Calculated properties

hexagonal SiGe in P-6m2 | r2SCAN meta-GGA | unit-cell volume: 85.31 Å³ | number of atoms in the cell: 4
half-Heusler titanium nickel tin | r2SCAN meta-GGA | unit-cell volume (Z = 4): 205.9 Å³
rhombohedral Sc4SiBiTe2 in R-3m | r2SCAN meta-GGA | unit-cell volume (hexagonal axes): 594.2 Å³ | number of formula units Z: 3
tetragonal AlGaCu2S4 in P-4m2 | r2SCAN meta-GGA | unit-cell volume: 147.5 Å³ | number of formula units Z: 1
orthorhombic In3AsS2 in Immm | r2SCAN+rVV10 | unit-cell volume: 265.4 Å³ | number of formula units Z: 2 | volume per atom: 22.12 Å³
orthorhombic TaYLa2O7 in Cmcm | r2SCAN meta-GGA | unit-cell volume (44 atoms): 642.8 Å³ | volume per atom: 14.61 Å³
trigonal SnBaSb2O8 in P-3m1 | r2SCAN+D3(BJ)-ATM | unit-cell volume (12 atoms): 210.9 Å³
monoclinic Al5Cu2Ag2Ni in Cm | r2SCAN meta-GGA | unit-cell volume: 298.4 Å³ | number of formula units Z: 2 | volume per atom: 14.92 Å³
orthorhombic CuNiRuNb in Pmmm | SCAN | unit-cell volume (4 atoms): 52.27 Å³
zinc-blende ZnS in F-43m | BEEF-vdW | unit-cell volume: 163.8 Å³ | number of formula units Z: 4
A15 PtNb3 in Pm-3n | HISS | unit-cell volume (Z = 2): 136.4 Å³ | volume per atom: 17.05 Å³
MgCN2 in C2/m | DFT-LDA | unit-cell volume: 83.55 Å³ | number of atoms in the cell: 8
orthorhombic V3Ta2 in Fmmm | MACE-MPA-0 (machine-learned potential) | unit-cell volume: 311.8 Å³ | number of formula units Z: 4 | volume per atom: 15.59 Å³
HfVGe in I4/mmm | r2SCAN+rVV10 | unit-cell volume (12 atoms): 195.5 Å³
monoclinic molybdenum diarsenide in C2/m | DFT-LDA | unit-cell volume (Z = 4): 195.4 Å³
BaYAs in I4/mmm | PET-OMAD-S (machine-learned potential) | unit-cell volume (Z = 4): 328.0 Å³ | volume per atom: 27.33 Å³